Computed values

Crystal & Space group & Theory & Result \\
\hline
PbVO3 & P4mm & r²SCAN+U & rms displacement along one axis at 298 K (Pb) 0.084 Å; rms displacement along one axis at 298 K (V) 0.071 Å; rms displacement along one axis at 298 K (O) 0.095 Å \\
Al$_{2}$CrGaS$_{6}$ & C2/c & r2SCAN & isochoric specific heat at 298 K 0.585 J/(g K) \\
Al$_{3}$Zn & R$\bar{3}$m & r2SCAN & volume 15.6 Å³/atom \\
hafnium carbide on top of 3C-SiC(110) & - & r2SCAN & interface energy 3.12 J/m² \\
gold(111) on top of lead(II) oxide (100) & - & r²SCAN+rVV10 & shortest distance across 2.91 Å; interface dipole 1.33 eV \\
Ga$_{3}$La$_{2}$Rh$_{2}$ & C2/m & r2SCAN & permittivity at 633 nm (ε1) -1.6; permittivity at 633 nm (ε2) 19 \\
BiInO$_{6}$Sn & P4$_{2}$nm & r2SCAN & elastic constant (C11) 207 GPa; elastic constant (C12) 149 GPa; elastic constant (C13) 134 GPa; elastic constant (C33) 362 GPa; elastic constant (C44) 74.7 GPa; elastic constant (C66) 173 GPa \\
CSbSc$_{2}$ & R$\bar{3}$m & r2SCAN & unscreened plasma energy of free electrons 4.52 eV; least unscreened plasma energy over polarisations 1.42 eV; lowest plasmon 13.92 eV; plasmonic quality −ε1/ε2 at 633 nm 0.07; sunlight absorbed by an opaque piece 44 % \\